First-principles data

Compound, Space group, Theory, Remark, Result
RhNiCu4, "P4/mmm, tetragonal", MACE-MPA-0 (machine-learned potential), -, volume of the conventional unit cell 73.70 Å³; number of atoms in the cell 6
VNi, "Cmmm, orthorhombic", HISS, doubtful: it relaxed to a cell whose proportions differ from the given one's by over 8%, cell volume (Z = 4) 92.63 Å³
indium antimonide-I, -, DFT-PBEsol, -, unit-cell volume (Z = 4) 277.1 Å³; volume per atom 34.64 Å³
PdNi7Ge4Si4, "Pm, monoclinic", DFT-PBE, -, volume of the unit cell 213.6 Å³; number of atoms in the cell 16
Mg4Pd6SnPb, "C2/m, monoclinic", DFT-r2SCAN, -, unit cell volume (24 atoms) 401.5 Å³; volume per atom 16.73 Å³
MgZr2CN2, "R3m, rhombohedral", DFT-r2SCAN, -, "volume of the unit cell (hexagonal axes, Z = 3) 232.2 Å³"
TaNbS5, "C2, monoclinic", DFT-r2SCAN, -, unit cell volume (28 atoms) 624.8 Å³; volume per atom 22.31 Å³
TiMo2Al9, "Fmmm, orthorhombic", vdW-DF3-opt1, -, volume of the unit cell 721.4 Å³; number of atoms in the cell 48; volume per atom 15.03 Å³
Hf3V2Ga3, "P63/mcm, hexagonal", DFT-PBE, -, unit cell volume 275.5 Å³; number of atoms in the cell 16; volume per atom 17.22 Å³
Hf2ZrN, "C2/c, monoclinic", DFT-r2SCAN, -, volume of the unit cell 282.1 Å³; number of atoms in the cell 16; volume per atom 17.63 Å³
RhAl, P2/m, DFT-r2SCAN, -, volume of the conventional unit cell 82.58 Å³; number of atoms in the cell 6
CsCd4As3, "P4/mmm, tetragonal", DFT-r2SCAN, -, cell volume V (Z = 1) 224.9 Å³
TiNiCu, Cmcm, EAM (force field), doubtful: it relaxed to a cell whose proportions differ from the given one's by over 8%, volume of the conventional unit cell (Z = 4) 161.8 Å³
LiScTiO4, "I-4m2, tetragonal", DFT-r2SCAN, -, conventional cell volume 149.4 Å³; number of formula units Z 2
Pd3PAs, "Pmm2, orthorhombic", DFT-PBEsol, -, unit cell volume 88.39 Å³; number of formula units Z 1
Ca2AgZn3, "R-3m, rhombohedral", DFT-r2SCAN, -, "unit cell volume (hexagonal axes, 18 atoms) 362.2 Å³"
Sn3SSe5, "P31m, trigonal", PET-OMat-S+D3(BJ) (machine-learned potential), -, cell volume V (9 atoms) 227.3 Å³
Pt2Cu3, "R-3m, rhombohedral", PET-OMat-S (machine-learned potential), -, cell volume (hexagonal axes) 204.0 Å³; number of atoms in the cell 15
calcite-type iron carbonate, -, DFT-PBEsol, -, cell volume V (hexagonal axes) 281.8 Å³; number of atoms in the cell 30
HfSeS2, "P-1, triclinic", HSE06+D3, -, unit cell volume 326.1 Å³; number of atoms in the cell 16
thallium(I) orthovanadate, "P63, hexagonal", DFT-r2SCAN, -, volume of the conventional unit cell (Z = 2) 344.0 Å³
Sr2TmMoO6, "C2/m, monoclinic", r²SCAN+U, -, unit cell volume 273.4 Å³; number of formula units Z 2
TiPdCu, "I4mm, tetragonal", r²SCAN+SOC, -, conventional cell volume (6 atoms) 85.21 Å³
Ga4AlBP6, "P3m1, trigonal", PET-MAD-S 1.6 (machine-learned potential), -, unit cell volume (Z = 1) 225.4 Å³
Sr3In2P4, "Pnnm, orthorhombic", r²SCAN+rVV10, -, conventional cell volume 479.3 Å³; number of atoms in the cell 18; volume per atom 26.63 Å³
PdBi, "Fm-3m, cubic", DFT-r2SCAN, -, conventional cell volume (Z = 4) 183.3 Å³
CuPt-ordered Ga2AsSb, R3m, DFT-PBEsol, -, cell volume V (hexagonal axes) 307.8 Å³; number of formula units Z 3
Ag2ScSbO5, "Pnna, orthorhombic", r²SCAN+rVV10, -, unit-cell volume (Z = 4) 464.8 Å³
Zr25Te48, "P-31m, trigonal", DFT-r2SCAN, -, unit cell volume 2311 Å³; number of formula units Z 1
AuCd-type MoPt, -, DFT-r2SCAN, -, unit cell volume 60.51 Å³; number of formula units Z 2
Na6Te2O8FCl, "Fm-3m, cubic", DFT-PBEsol, -, cell volume 1235 Å³; number of atoms in the cell 72
LaRh, Pm-3m, r²SCAN+rVV10, -, volume of the conventional unit cell 45.12 Å³; number of formula units Z 1